Simulation summary

| Compound | Symmetry | Theory | Result |
|---|---|---|---|
| Na₄TeI₂ | R3̄m | r2SCAN+rVV10 | conventional cell volume (hexagonal axes) 762.1 Å³; number of atoms in the cell 21; volume per atom 36.29 Å³ |
| PtCo₅Ni₄ | P3m1 | PBEsol | conventional cell volume (Z = 1) 110.4 Å³ |